Compound  Symmetry  observed  Method  Remark  Result
Cd2MgZn3Te6  P1  -  DFT-r2SCAN  -  ρ 5.314 g/cm^3; mean NN distance 2.690 Å; lattice parameter along the a axis 7.740 Å; cell length b 7.740 Å; lattice parameter c 7.746 Å; average bond length from Zn to its 4 closest atoms 2.664 Å
Zr4BN  I-4m2  -  DFT-r2SCAN  -  ρ 6.15 g/cm^3; formation energy ΔEcp relative to the most competing phases 114 meV/atom; cohesive energy Ec 6.47 eV atom⁻¹; electronic DOS g(EF) 0.75 per eV per atom
TiNi4Pt5  P4/mmm  -  DFT-PBEsol  -  ρ 15.81 g/cm^3; mean NN distance 2.618 Å; lattice parameter along the a axis 2.703 Å; lattice parameter c 18.09 Å; d_avg (Pt site to first-shell neighbours) 2.612 Å
TaWPt2  P4/mmm  -  DFT-r2SCAN  -  ρ 20.00 g/cm^3; cohesive energy Ec 7.25 eV atom⁻¹; electronic DOS g(EF) 0.682 per eV per atom
YAu2Si2  I4/mmm  a = 4.23, c = 10.18 Å (ThCr2Si2 type, X-ray powder diffraction)  DFT-r2SCAN  -  ρ 9.744 g/cm^3; mean NN distance 2.576 Å; lattice parameter along the a axis 4.249 Å; lattice parameter c 10.17 Å; average Au-site bond length (4 nearest neighbors) 2.544 Å
Yb2FeH6  Fm-3m  -  DFT-r2SCAN  -  ρ 8.25 g/cm^3; formation energy ΔEcp relative to the most competing phases -72 meV/atom; cohesive energy Ec 3.13 eV atom⁻¹
ZnSe (zinc(II) selenide)  -  density 5.266 g/cm³, cohesive energy 2.58 eV per atom  DFT-r2SCAN  -  ρ 5.27 g/cm^3; formation energy ΔEcp relative to the most competing phases -527 meV/atom; cohesive energy Ec 2.85 eV atom⁻¹
TbPt2CuGa2  Cmmm  -  DFT-r2SCAN  -  ρ 12.33 g/cm^3; formation energy ΔEcp relative to the most competing phases 68 meV/atom; electronic DOS g(EF) 0.53 per eV per atom
Fe38O39  P-1  -  r2SCAN+U  -  ρ 5.77 g/cm^3; formation energy ΔEcp relative to the most competing phases 26 meV/atom
MnRhZrO5  P-1  -  r2SCAN+U  -  ρ 6.25 g/cm^3; formation energy ΔEcp relative to the most competing phases 37 meV/atom; electronic DOS g(EF) 0.11 per eV per atom
La8PtGe5  I-4  -  DFT-r2SCAN  -  ρ 6.77 g/cm^3; formation energy ΔEcp relative to the most competing phases 29 meV/atom; cohesive energy Ec 5.01 eV atom⁻¹; electronic DOS g(EF) 0.28 per eV per atom
Ta3TiMn8W4  Pm-3m  -  DFT-PBEsol  -  ρ 13.75 g/cm^3; mean NN distance 2.575 Å; lattice parameter along the a axis 5.974 Å; average W-site bond length (8 nearest neighbors) 2.587 Å
LaNdSe3  Pnma  -  r2SCAN+rVV10  -  ρ 6.31 g/cm^3; formation energy ΔEcp relative to the most competing phases -6 meV/atom
In2B3P4As  R3m  -  DFT-r2SCAN  -  ρ 4.611 g/cm^3; mean NN distance 2.189 Å; lattice parameter along the a axis 3.262 Å; lattice parameter c 54.05 Å; average B-site bond length (4 nearest neighbors) 1.993 Å
a-In2O3–SnO2–SiO2 (51.5 mol% In2O3, 34.8 mol% SnO2, 13.6 mol% SiO2)  -  -  r2SCAN+rVV10  a learned potential made the glass  mass density 6.47 g/cm^3
K3MnCrO8  R3m  -  r2SCAN+rVV10  -  ρ 2.99 g/cm^3; formation energy ΔEcp relative to the most competing phases 9 meV/atom; cohesive energy Ec 4.42 eV atom⁻¹
WP (tungsten phosphide)  I41md  WP (Pnma): density 12.4 g/cm³  DFT-r2SCAN  -  ρ 12.32 g/cm^3; mean NN distance 2.455 Å; lattice parameter along the a axis 3.220 Å; lattice parameter c 11.17 Å; minimum distance from W to any other atom 2.455 Å
Ce2Mg2Zn15  R-3m  -  DFT-r2SCAN  -  ρ 6.89 g/cm^3; formation energy ΔEcp relative to the most competing phases 2 meV/atom; cohesive energy Ec 2.03 eV atom⁻¹; electronic DOS g(EF) 0.29 per eV per atom
La5Cr5O14  Pmc21  -  r2SCAN+U  -  ρ 6.67 g/cm^3; formation energy ΔEcp relative to the most competing phases 49 meV/atom
CuSbF6 (copper(I) hexafluoroantimonate)  R-3  -  DFT-r2SCAN  -  ρ 4.18 g/cm^3; formation energy ΔEcp relative to the most competing phases 58 meV/atom; cohesive energy Ec 3.64 eV atom⁻¹
Tl3Cu2V2O8  P-1  -  r2SCAN+U  -  ρ 6.07 g/cm^3; formation energy ΔEcp relative to the most competing phases 50 meV/atom
HfV2Co  Cm  -  DFT-r2SCAN  -  ρ 9.68 g/cm^3; cohesive energy Ec 5.20 eV atom⁻¹; electronic DOS g(EF) 0.799 per eV per atom
SrMnAs2  P4/nmm  -  DFT-r2SCAN  -  ρ 5.24 g/cm^3
BaGa2Se4  Cccm  density 4.78 g/cm³ (SrAl2Se4 type, directly measured density)  DFT-HSE06  -  ρ 4.755 g/cm^3; mean NN distance 2.553 Å; lattice parameter along the a axis 6.312 Å; cell length b 11.42 Å; lattice parameter c 11.48 Å; average bond length from Se to its 2 closest atoms 2.426 Å
amorphous Zr63Ti24Al13  -  -  DFT-r2SCAN  a learned potential made the glass  mass density 5.761 g/cm^3; mean coordination number (MCN) 12.192; bond length averaged over all bonds 3.091 Å; formation energy per atom (E_form) -0.008 eV atom⁻¹
a-Ge38Sb19Se43 (at.%)  -  -  r2SCAN+rVV10  a learned potential made the glass  mass density 5.04 g/cm^3
Sr2Ag12Al5  R-3m  -  DFT-r2SCAN  -  ρ 7.30 g/cm^3; formation energy ΔEcp relative to the most competing phases 18 meV/atom; cohesive energy Ec 3.13 eV atom⁻¹; electronic DOS g(EF) 0.28 per eV per atom
BaIrZn3  Imma  -  DFT-r2SCAN  -  ρ 7.76 g/cm^3
Cd2Au2S3  P-6m2  -  DFT-r2SCAN  -  ρ 6.73 g/cm^3; formation energy ΔEcp relative to the most competing phases 129 meV/atom; cohesive energy Ec 2.93 eV atom⁻¹; electronic DOS g(EF) 0.07 per eV per atom
a-In2O3–ZnO–HfO2 (61.3 mol% In2O3, 29 mol% ZnO, 9.7 mol% HfO2)  -  -  r2SCAN+rVV10  a learned potential made the glass  mass density 6.94 g/cm^3
Li2HfN2  P-3m1  -  DFT-r2SCAN  -  ρ 7.41 g/cm^3; formation energy ΔEcp relative to the most competing phases -111 meV/atom; cohesive energy Ec 5.18 eV atom⁻¹
NbVGaC  P-3m1  -  DFT-r2SCAN  -  ρ 7.10 g/cm^3; formation energy ΔEcp relative to the most competing phases 35 meV/atom; cohesive energy Ec 5.95 eV atom⁻¹; electronic DOS g(EF) 0.57 per eV per atom